We ran r2SCAN+rVV10 on GeSi2As3 (C2/m) and found that its volume is 23.2 Å³ per atom.
We ran r2SCAN+rVV10 on monoclinic cesium lanthanum samarium sulfide Cs<sub>3</sub>LaSm<sub>2</sub>S<sub>6</sub> (C2/m, monoclinic) and found that its volume is 30.7 Å³ per atom.